DFT results

| formula | space group | functional | result |
|---|---|---|---|
| MgLa3 | P4/mmm, No. 123 | r2SCAN meta-GGA | magnesium electric field gradient (EFG) asymmetry parameter 0.00 |
| Sn2Ni2SrO7 | I4/mmm, No. 139 | HSE06 hybrid DFT | electronic part of the relative permittivity (ε_el) 4.05; refractive index 2.01; double refraction 0.013; reflectance in the transparent region below the gap 0.113; electronic part of the polarisability (α_el) 17.2 Å³ per formula unit |